Simulation summary

| Compound | Symmetry | Case | Functional | Remark | Result |
|---|---|---|---|---|---|
| RuTlF6 | R-3 | Pd substituting for Ru, 1 in 4 | r2SCAN meta-GGA | - | a-axis lattice constant 5.445 angstrom; unit-cell edge length c 15.32 angstrom; mean distance between the dopant and its 6 nearest neighbours 1.906 angstrom; ΔV$_{atom}$/V$_{atom}$ -3.796 % |
| HoAuSn | F-43m | - | r2SCAN meta-GGA | 4f levels left out | energy above the ground-state hull 0.0 meV per atom; density 10.82 g/cc; formation energy per atom including spin-orbit coupling -0.974 eV atom⁻¹ |
| tetragonal ordered CsK$_{0.5}$Rb$_{0.5}$Se | P$\bar{4}$m2, No. 115 | - | r2SCAN meta-GGA | - | softest optical mode frequency at q = 0 (negative if unstable) 37.63 cm^-1; mean high-frequency relative permittivity 3.202; directionally averaged long-wavelength refractive index 1.790; signed birefringence (n$_ε$ − n$_ω$) 0.000 |
| Heusler Ga$_2$IrLi | - | - | r2SCAN meta-GGA | - | unscreened plasma energy of the conduction electrons 7.53 eV; lowest-energy plasmon 18.88 eV; localised surface plasmon Q factor (−ε$_1$/ε$_2$) for 633 nm light 1.0; solar absorptance α$_s$ (opaque) 31 %; visible light transmittance of a 10 nm film 48 %; mean ε2 over 800–2500 nm (interband only, no Drude term) 18 |